Simulation summary

RaMnI₄ in I4₁/amd by r²SCAN+U+rVV10 => V_zz at the Ra nucleus -1.79 ×10²¹ V/m², electric field gradient asymmetry η at the radium nucleus 0.00, V_zz at the Mn nucleus -1.28 ×10²¹ V/m², electric field gradient asymmetry η at the manganese nucleus 0.00, unsigned quadrupole coupling constant (QCC) of Mn 10.2 MHz, Mn NQR frequency ν_NQR (highest line) 3.07 MHz
KCu₂(SO₄)₂(OH)₂ in C2/m by r²SCAN => V_zz at the K nucleus -0.71 ×10²¹ V/m², electric field gradient asymmetry η at the potassium nucleus 0.56, unsigned quadrupole coupling constant (QCC) of K 1.04 MHz, K NQR frequency ν_NQR (highest line) 0.548 MHz, V_zz at the Cu nucleus -17.5 ×10²¹ V/m², electric field gradient asymmetry η at the copper nucleus 0.06
Zr₈C₂N in C2/m by r²SCAN => V_zz at the C nucleus 1.56 ×10²¹ V/m², electric field gradient asymmetry η at the carbon nucleus 0.12, V_zz at the N nucleus -0.94 ×10²¹ V/m², electric field gradient asymmetry η at the nitrogen nucleus 0.51, unsigned quadrupole coupling constant (QCC) of N 0.462 MHz, N NQR frequency ν_NQR (highest line) 0.406 MHz
Ti₄Ta₂NbMo₂ in P1̄ by r²SCAN => V_zz at the Ta nucleus 6.12 ×10²¹ V/m², electric field gradient asymmetry η at the tantalum nucleus 0.86, unsigned quadrupole coupling constant (QCC) of Ta 469 MHz, Ta NQR frequency ν_NQR (highest line) 92.6 MHz, V_zz at the Nb nucleus -5.21 ×10²¹ V/m², electric field gradient asymmetry η at the niobium nucleus 0.47
Rb₂VSeS₂ in C2/m by r²SCAN+rVV10 => V_zz at the V nucleus 6.06 ×10²¹ V/m², electric field gradient asymmetry η at the vanadium nucleus 0.54, unsigned quadrupole coupling constant (QCC) of V 7.62 MHz, V NQR frequency ν_NQR (highest line) 1.58 MHz, V_zz at the Se nucleus -3.57 ×10²¹ V/m², electric field gradient asymmetry η at the selenium nucleus 0.54
CsBrO3 in R3m by r²SCAN => V_zz at the Cs nucleus 2.74 ×10²¹ V/m², electric field gradient asymmetry η at the cesium nucleus 0.00, unsigned quadrupole coupling constant (QCC) of Cs 0.228 MHz, Cs NQR frequency ν_NQR (highest line) 0.049 MHz, V_zz at the Br nucleus -45.5 ×10²¹ V/m², electric field gradient asymmetry η at the bromine nucleus 0.00
Y₂NiPt₃Ge₄ in P4̄m2 by r²SCAN => V_zz at the Y nucleus 3.42 ×10²¹ V/m², electric field gradient asymmetry η at the yttrium nucleus 0.12, V_zz at the Ni nucleus 0.63 ×10²¹ V/m², electric field gradient asymmetry η at the nickel nucleus 0.00, unsigned quadrupole coupling constant (QCC) of Ni 2.45 MHz, Ni NQR frequency ν_NQR (highest line) 1.23 MHz
CePd₂Ga₃ in P6/mmm by r²SCAN => V_zz at the Pd nucleus -2.30 ×10²¹ V/m², electric field gradient asymmetry η at the palladium nucleus 0.15, unsigned quadrupole coupling constant (QCC) of Pd 36.8 MHz, Pd NQR frequency ν_NQR (highest line) 11.0 MHz, V_zz at the Ga nucleus -6.35 ×10²¹ V/m², electric field gradient asymmetry η at the gallium nucleus 0.25
CrV2(PO4)3 in C2/c by r²SCAN+U => V_zz at the Cr nucleus -1.72 ×10²¹ V/m², electric field gradient asymmetry η at the chromium nucleus 0.62, unsigned quadrupole coupling constant (QCC) of Cr 6.25 MHz, Cr NQR frequency ν_NQR (highest line) 3.32 MHz, V_zz at the V nucleus 6.99 ×10²¹ V/m², electric field gradient asymmetry η at the vanadium nucleus 0.97
Y₈CN₃S₃ in R3̄m by r²SCAN => V_zz at the S nucleus -1.55 ×10²¹ V/m², electric field gradient asymmetry η at the sulfur nucleus 0.45, unsigned quadrupole coupling constant (QCC) of S 2.60 MHz, S NQR frequency ν_NQR (highest line) 1.34 MHz
HfTi₄S₈ in R3̄m by r²SCAN => V_zz at the Hf nucleus 3.60 ×10²¹ V/m², electric field gradient asymmetry η at the hafnium nucleus 0.00, unsigned quadrupole coupling constant (QCC) of Hf 293 MHz, Hf NQR frequency ν_NQR (highest line) 62.8 MHz
Li₄GaAl₃O₈ in R3̄m by r²SCAN => V_zz at the Ga nucleus 2.09 ×10²¹ V/m², electric field gradient asymmetry η at the gallium nucleus 0.00, unsigned quadrupole coupling constant (QCC) of Ga 8.63 MHz, Ga NQR frequency ν_NQR (highest line) 4.31 MHz, V_zz at the Al nucleus 0.60 ×10²¹ V/m², electric field gradient asymmetry η at the aluminum nucleus 0.27